Calculated properties

When Ba2MnNpS5 (Cmc21) is calculated with r2SCAN+rVV10 shifted to the HSE06 gap, the calculated onset–gap separation (E_onset − E_gap) is 0.12 eV, the optical absorption edge at 10 μm⁻¹ (direct transitions only) is 3.39 eV, the α_direct at λ = 589 nm is 0.00 per μm and the η_max of an ideal 0.5 μm thick solar cell (direct transitions only) is 15.3 %.
We ran r2SCAN+rVV10 shifted to the HSE06 gap on FrGdTe4 (P4/nbm) and found that its calculated onset–gap separation (E_onset − E_gap) is 0.96 eV, its optical absorption edge at 10 μm⁻¹ (direct transitions only) is 1.89 eV, its α_direct at λ = 589 nm is 15 per μm and its η_max of an ideal 0.5 μm thick solar cell (direct transitions only) is 11.7 %.
We ran r2SCAN shifted to the HSE06 gap on Ni2InSeS2 (Cc) and found that its calculated onset–gap separation (E_onset − E_gap) is 0.13 eV, its optical absorption edge at 10 μm⁻¹ (direct transitions only) is 1.61 eV, its α_direct at λ = 589 nm is 63 per μm and its η_max of an ideal 0.5 μm thick solar cell (direct transitions only) is 28.6 %.
We ran r2SCAN+U shifted to the HSE06 gap on LaBiMn2O6 (Pmc21) and found that its calculated onset–gap separation (E_onset − E_gap) is 0.89 eV, its optical absorption edge at 10 μm⁻¹ (direct transitions only) is 2.63 eV, its α_direct at λ = 589 nm is 0.086 per μm and its η_max of an ideal 0.5 μm thick solar cell (direct transitions only) is 10.0 %.
When La4FeOS6 (Cm) is calculated with r2SCAN shifted to the HSE06 gap, the calculated onset–gap separation (E_onset − E_gap) is 0.40 eV, the optical absorption edge at 10 μm⁻¹ (direct transitions only) is 2.35 eV, the α_direct at λ = 589 nm is 0.028 per μm and the η_max of an ideal 0.5 μm thick solar cell (direct transitions only) is 13.9 %.
We ran r2SCAN shifted to the HSE06 gap + spin-orbit coupling on Na6PoO5 (I4mm) and found that its calculated onset–gap separation (E_onset − E_gap) is 0.05 eV, its optical absorption edge at 10 μm⁻¹ (direct transitions only) is 2.83 eV, its α_direct at λ = 589 nm is 0.00 per μm and its η_max of an ideal 0.5 μm thick solar cell (direct transitions only) is 8.5 %.
When KNaTiS3 (Cmcm) is calculated with r2SCAN+rVV10 shifted to the HSE06 gap, the calculated onset–gap separation (E_onset − E_gap) is 0.19 eV, the optical absorption edge at 10 μm⁻¹ (direct transitions only) is 2.68 eV, the α_direct at λ = 589 nm is 0.00 per μm and the η_max of an ideal 0.5 μm thick solar cell (direct transitions only) is 13.1 %.
We ran r2SCAN+U shifted to the HSE06 gap on Sr4Mn3O8Cl2 (I4/mmm) and found that its calculated onset–gap separation (E_onset − E_gap) is 0.74 eV, its optical absorption edge at 10 μm⁻¹ (direct transitions only) is 2.91 eV, its α_direct at λ = 589 nm is 0.12 per μm and its η_max of an ideal 0.5 μm thick solar cell (direct transitions only) is 11.5 %.
We ran r2SCAN shifted to the HSE06 gap + spin-orbit coupling on CaBi2O4 (Cm) and found that its calculated onset–gap separation (E_onset − E_gap) is 0.42 eV, its optical absorption edge at 10 μm⁻¹ (direct transitions only) is 3.03 eV, its α_direct at λ = 589 nm is 0.00 per μm and its η_max of an ideal 0.5 μm thick solar cell (direct transitions only) is 9.9 %.
We ran r2SCAN+U shifted to the HSE06 gap on TlFeBr2F (P4/mmm) and found that its calculated onset–gap separation (E_onset − E_gap) is 1.02 eV, its optical absorption edge at 10 μm⁻¹ (direct transitions only) is 4.16 eV, its α_direct at λ = 589 nm is 0.00 per μm and its η_max of an ideal 0.5 μm thick solar cell (direct transitions only) is 1.6 %.
When Ba2SrCa3Te6 (C2/m) is calculated with r2SCAN+rVV10 shifted to the HSE06 gap, the calculated onset–gap separation (E_onset − E_gap) is 0.77 eV, the optical absorption edge at 10 μm⁻¹ (direct transitions only) is 3.12 eV, the α_direct at λ = 589 nm is 0.00 per μm and the η_max of an ideal 0.5 μm thick solar cell (direct transitions only) is 4.6 %.
When C20H26MnN4O12S2 (P-1) is calculated with r2SCAN+rVV10 shifted to the HSE06 gap, the calculated onset–gap separation (E_onset − E_gap) is 0.68 eV, the optical absorption edge at 10 μm⁻¹ (direct transitions only) is 5.31 eV, the α_direct at λ = 589 nm is 0.00 per μm and the η_max of an ideal 0.5 μm thick solar cell (direct transitions only) is 2.8 %.
When LiLaPaN3 (Cmcm) is calculated with r2SCAN shifted to the HSE06 gap + spin-orbit coupling, the calculated onset–gap separation (E_onset − E_gap) is 0.68 eV, the optical absorption edge at 10 μm⁻¹ (direct transitions only) is 3.27 eV, the α_direct at λ = 589 nm is 0.00 per μm and the η_max of an ideal 0.5 μm thick solar cell (direct transitions only) is 9.2 %.
When KTlS3 (Cmc21) is calculated with r2SCAN+rVV10 shifted to the HSE06 gap, the calculated onset–gap separation (E_onset − E_gap) is 0.08 eV, the optical absorption edge at 10 μm⁻¹ (direct transitions only) is 2.82 eV, the α_direct at λ = 589 nm is 3.4 per μm and the η_max of an ideal 0.5 μm thick solar cell (direct transitions only) is 26.4 %.
When C18H18Cu3N18Na2O6 (P-1) is calculated with r2SCAN+rVV10 shifted to the HSE06 gap, the calculated onset–gap separation (E_onset − E_gap) is 0.18 eV, the optical absorption edge at 10 μm⁻¹ (direct transitions only) is 3.38 eV, the α_direct at λ = 589 nm is 0.00 per μm and the η_max of an ideal 0.5 μm thick solar cell (direct transitions only) is 10.4 %.
We ran r2SCAN+rVV10 shifted to the HSE06 gap on BaSnSiSe4 (P21/m) and found that its calculated onset–gap separation (E_onset − E_gap) is 0.23 eV, its optical absorption edge at 10 μm⁻¹ (direct transitions only) is 2.95 eV, its α_direct at λ = 589 nm is 0.00 per μm and its η_max of an ideal 0.5 μm thick solar cell (direct transitions only) is 7.8 %.
When ZnScRhO4 (Imma) is calculated with r2SCAN shifted to the HSE06 gap, the calculated onset–gap separation (E_onset − E_gap) is 0.82 eV, the optical absorption edge at 10 μm⁻¹ (direct transitions only) is 3.80 eV, the α_direct at λ = 589 nm is 0.00 per μm and the η_max of an ideal 0.5 μm thick solar cell (direct transitions only) is 1.5 %.
When K2Pb2US6 (C2/m) is calculated with r2SCAN+rVV10 shifted to the HSE06 gap, the calculated onset–gap separation (E_onset − E_gap) is 0.56 eV, the optical absorption edge at 10 μm⁻¹ (direct transitions only) is 2.71 eV, the α_direct at λ = 589 nm is 0.023 per μm and the η_max of an ideal 0.5 μm thick solar cell (direct transitions only) is 9.7 %.
When Na3Mn2PaTe6 (C2/m) is calculated with r2SCAN+rVV10 shifted to the HSE06 gap, the calculated onset–gap separation (E_onset − E_gap) is 0.25 eV, the optical absorption edge at 10 μm⁻¹ (direct transitions only) is 2.11 eV, the α_direct at λ = 589 nm is 8.5 per μm and the η_max of an ideal 0.5 μm thick solar cell (direct transitions only) is 20.8 %.
When Ag2PdAlF6 (P-1) is calculated with r2SCAN shifted to the HSE06 gap, the calculated onset–gap separation (E_onset − E_gap) is 0.29 eV, the optical absorption edge at 10 μm⁻¹ (direct transitions only) is 3.30 eV, the α_direct at λ = 589 nm is 0.00 per μm and the η_max of an ideal 0.5 μm thick solar cell (direct transitions only) is 6.7 %.
We ran r2SCAN+U shifted to the HSE06 gap on GaCrVO6 (P42nm) and found that its calculated onset–gap separation (E_onset − E_gap) is 0.00 eV, its optical absorption edge at 10 μm⁻¹ (direct transitions only) is 1.66 eV, its α_direct at λ = 589 nm is 15 per μm and its η_max of an ideal 0.5 μm thick solar cell (direct transitions only) is 31.9 %.
We ran r2SCAN shifted to the HSE06 gap on Li3GdSb2 (P-3m1) and found that its calculated onset–gap separation (E_onset − E_gap) is 0.77 eV, its optical absorption edge at 10 μm⁻¹ (direct transitions only) is 1.30 eV, its α_direct at λ = 589 nm is 41 per μm and its η_max of an ideal 0.5 μm thick solar cell (direct transitions only) is 0.7 %.
When La3GaOS5 (Pnma) is calculated with r2SCAN shifted to the HSE06 gap, the calculated onset–gap separation (E_onset − E_gap) is 0.63 eV, the optical absorption edge at 10 μm⁻¹ (direct transitions only) is 3.76 eV, the α_direct at λ = 589 nm is 0.00 per μm and the η_max of an ideal 0.5 μm thick solar cell (direct transitions only) is 10.1 %.
We ran r2SCAN+rVV10 shifted to the HSE06 gap on Mg2In2SeS4 (P-3m1) and found that its calculated onset–gap separation (E_onset − E_gap) is 0.81 eV, its optical absorption edge at 10 μm⁻¹ (direct transitions only) is 3.39 eV, its α_direct at λ = 589 nm is 0.66 per μm and its η_max of an ideal 0.5 μm thick solar cell (direct transitions only) is 18.4 %.
When TlTaTeO6 (P312) is calculated with r2SCAN shifted to the HSE06 gap, the calculated onset–gap separation (E_onset − E_gap) is 1.14 eV, the optical absorption edge at 10 μm⁻¹ (direct transitions only) is 5.01 eV, the α_direct at λ = 589 nm is 0.00 per μm and the η_max of an ideal 0.5 μm thick solar cell (direct transitions only) is 5.9 %.
When Li2ScNpCl8 (P2/m) is calculated with r2SCAN+rVV10 shifted to the HSE06 gap, the calculated onset–gap separation (E_onset − E_gap) is 0.24 eV, the optical absorption edge at 10 μm⁻¹ (direct transitions only) is 2.97 eV, the α_direct at λ = 589 nm is 0.00 per μm and the η_max of an ideal 0.5 μm thick solar cell (direct transitions only) is 4.6 %.
We ran r2SCAN+U shifted to the HSE06 gap on Ac2ZnCrO6 (P4/mmm) and found that its calculated onset–gap separation (E_onset − E_gap) is 0.83 eV, its optical absorption edge at 10 μm⁻¹ (direct transitions only) is 4.34 eV, its α_direct at λ = 589 nm is 0.20 per μm and its η_max of an ideal 0.5 μm thick solar cell (direct transitions only) is 9.7 %.
When YZnAsO (P4/nmm) is calculated with r2SCAN shifted to the HSE06 gap, the calculated onset–gap separation (E_onset − E_gap) is 0.70 eV, the optical absorption edge at 10 μm⁻¹ (direct transitions only) is 2.90 eV, the α_direct at λ = 589 nm is 0.072 per μm and the η_max of an ideal 0.5 μm thick solar cell (direct transitions only) is 9.1 %.
When Y5V2O12 (C2/m) is calculated with r2SCAN+U shifted to the HSE06 gap, the calculated onset–gap separation (E_onset − E_gap) is 0.22 eV, the optical absorption edge at 10 μm⁻¹ (direct transitions only) is 1.91 eV, the α_direct at λ = 589 nm is 0.027 per μm and the η_max of an ideal 0.5 μm thick solar cell (direct transitions only) is 9.3 %.
When Na3BiPu2Se6 (C2/m) is calculated with r2SCAN+rVV10 shifted to the HSE06 gap, the calculated onset–gap separation (E_onset − E_gap) is 0.12 eV, the α_direct at λ = 589 nm is 0.00 per μm and the η_max of an ideal 0.5 μm thick solar cell (direct transitions only) is 7.6 %.
When C14H10N2OS (Pc) is calculated with r2SCAN+rVV10 shifted to the HSE06 gap, the calculated onset–gap separation (E_onset − E_gap) is 0.02 eV, the optical absorption edge at 10 μm⁻¹ (direct transitions only) is 2.75 eV, the α_direct at λ = 589 nm is 0.00 per μm and the η_max of an ideal 0.5 μm thick solar cell (direct transitions only) is 9.5 %.
When C12H10CuN2O6 (Cc) is calculated with r2SCAN+rVV10 shifted to the HSE06 gap, the calculated onset–gap separation (E_onset − E_gap) is 0.72 eV, the optical absorption edge at 10 μm⁻¹ (direct transitions only) is 3.39 eV, the α_direct at λ = 589 nm is 0.00 per μm and the η_max of an ideal 0.5 μm thick solar cell (direct transitions only) is 3.3 %.